First-principles data

Q: What does MACE-MPA-0 (machine-learned potential) give for orthorhombic Si<sub>2</sub>CO<sub>6</sub> (space group No. 21)?
A: The unit-cell volume is 212.9 Å³, the number of formula units Z is 2 and the volume per atom is 11.83 Å³.

Task: estimate the PBEsol result for orthorhombic HfZr<sub>2</sub>N<sub>2</sub> (space group No. 71).
Answer: unit-cell volume 141.0 Å³ and number of atoms in the cell 10

Task: estimate the PET-OMat-S (machine-learned potential) result for rhombohedral Ca<sub>3</sub>ZnV<sub>2</sub>O<sub>8</sub> (space group No. 166).
Answer: unit-cell volume (hexagonal axes) 547.6 Å³ and number of formula units Z 3

Task: estimate the PET-OMAD-S (machine-learned potential) result for tetragonal Sn<sub>5</sub>S<sub>4</sub>Se (space group No. 139).
Answer: unit-cell volume 483.2 Å³ and number of formula units Z 2

Task: estimate the PBE result for hexagonal InGaO<sub>2</sub> (space group No. 194).
Answer: unit-cell volume (8 atoms) 105.5 Å³

Task: estimate the r2SCANh result for monoclinic Ta<sub>7</sub>V<sub>7</sub>WPoO<sub>40</sub> (space group No. 8).
Answer: unit-cell volume (112 atoms) 1819 Å³ and volume per atom 16.24 Å³

Q: What does optPBE-vdW give for Ni2BiCuIn8 (space group P422)?
A: The unit-cell volume (12 atoms) is 273.9 Å³.

Q: What does MACE-MPA-0 (machine-learned potential) give for orthorhombic TaV<sub>2</sub>Pt (space group No. 40)?
A: The unit-cell volume is 245.1 Å³, the number of formula units Z is 4 and the volume per atom is 15.32 Å³.

Task: estimate the r2SCAN result for Y2CH (space group I41/amd).
Answer: unit-cell volume 263.8 Å³ and number of formula units Z 4

Q: What does PBEsol give for Hg6SSe3Te2 (space group P3m1)?
A: The unit-cell volume is 363.0 Å³ and the number of formula units Z is 1.

Q: What does PBEsol give for tetragonal Nb<sub>3</sub>Fe (space group No. 123)?
A: The unit-cell volume (Z = 1) is 62.19 Å³.

Q: What does r2SCAN+rVV10 give for cubic ZnGa<sub>2</sub> (space group No. 225)?
A: The unit-cell volume is 211.9 Å³, the number of formula units Z is 4 and the volume per atom is 17.66 Å³.

Task: estimate the EAM (force field) result for tetragonal Ta<sub>4</sub>W<sub>5</sub>Mo (space group No. 123).
Answer: unit-cell volume 165.8 Å³ and number of formula units Z 1

Q: What does PET-OMat-S (machine-learned potential) give for trigonal InGaN<sub>2</sub> (space group No. 156)?
A: The unit-cell volume is 55.62 Å³, the number of formula units Z is 1 and the volume per atom is 13.90 Å³.

Q: What does PET-MAD-S 1.6 (machine-learned potential) give for monoclinic Y<sub>2</sub>TeSeF<sub>2</sub> (space group No. 12)?
A: The unit-cell volume is 545.8 Å³ and the number of atoms in the cell is 24.

Q: What does PBE give for tetragonal SnAs<sub>2</sub>S<sub>2</sub>Te<sub>2</sub> (space group No. 119)?
A: The unit-cell volume is 360.0 Å³, the number of atoms in the cell is 14 and the volume per atom is 25.71 Å³.

Q: What does r2SCAN give for rhombohedral FrTcF<sub>6</sub> (space group No. 166)?
A: The unit-cell volume (hexagonal axes, 24 atoms) is 468.7 Å³.

Task: estimate the r2SCAN result for trigonal Rb<sub>3</sub>CaZn<sub>2</sub>F<sub>9</sub> (space group No. 164).
Answer: unit-cell volume (15 atoms) 224.6 Å³

Task: estimate the SevenNet-l3i5 (machine-learned potential) result for NbW5 (space group P-3m1).
Answer: unit-cell volume (6 atoms) 98.47 Å³ and volume per atom 16.41 Å³

Q: What does BLYP give for orthorhombic ScRu<sub>2</sub>RhB<sub>2</sub> (space group No. 65)?
A: The unit-cell volume is 159.2 Å³ and the number of formula units Z is 2.

Task: estimate the PBEsol result for Ti3CN2 (space group P4/nmm).
Answer: unit-cell volume 113.8 Å³ and number of atoms in the cell 12

Q: What does HSE06 give for cubic Ru<sub>3</sub>GaC (space group No. 221)?
A: The unit-cell volume (Z = 1) is 62.75 Å³.

Q: What does r2SCAN give for trigonal Al<sub>4</sub>GeC<sub>2</sub> (space group No. 164)?
A: The unit-cell volume is 958.3 Å³ and the number of atoms in the cell is 70.

Task: estimate the revPBE result for rhombohedral SnCSi<sub>6</sub> (space group No. 160).
Answer: unit-cell volume (hexagonal axes, Z = 3) 465.3 Å³

Task: estimate the PBEsol result for Tl2WF6 (space group P-3m1).
Answer: unit-cell volume 149.3 Å³, number of formula units Z 1 and volume per atom 16.59 Å³

Task: estimate the PBEsol result for tetragonal Fe<sub>5</sub>Co<sub>3</sub>Ni<sub>2</sub> (space group No. 123).
Answer: unit-cell volume (10 atoms) 110.0 Å³

Q: What does PBE give for tetragonal Cd<sub>2</sub>Sn<sub>2</sub>SeTe<sub>3</sub> (space group No. 123)?
A: The unit-cell volume is 235.7 Å³ and the number of formula units Z is 1.

Task: estimate the PBE result for tetragonal ZrTiSe<sub>4</sub> (space group No. 125).
Answer: unit-cell volume 278.0 Å³ and number of formula units Z 2

Q: What does r2SCAN+rVV10 give for monoclinic PaS<sub>3</sub> (space group No. 11)?
A: The unit-cell volume (Z = 6) is 555.8 Å³.

Q: What does HSE06 give for tetragonal Cd<sub>2</sub>SiO<sub>4</sub> (space group No. 82)?
A: The unit-cell volume (Z = 2) is 215.0 Å³.

Task: estimate the MACE-MPA-0 (machine-learned potential) result for rhombohedral K<sub>4</sub>CdP<sub>2</sub> (space group No. 166).
Answer: unit-cell volume (hexagonal axes, Z = 3) 752.8 Å³

Q: What does HSE06 give for monoclinic CoTeO<sub>4</sub> (space group No. 14)?
A: The unit-cell volume is 133.7 Å³, the number of atoms in the cell is 12 and the volume per atom is 11.14 Å³.